First-principles data

[PBEsol] cubic Al7Ag [Fm-3m, #225]: conventional cell volume (32 atoms) = 518.7 Å³
[PBE] Ti4CrFe2Cu [R3m]: volume of the conventional unit cell (hexagonal axes, 24 atoms) = 323.9 Å³
[WC] tetragonal YN [P4/nmm, #129]: cell volume V = 60.47 Å³, number of formula units Z = 2
[PET-MAD-S 1.6 (machine-learned potential)] cubic Na3Sb: cell volume (16 atoms) = 411.4 Å³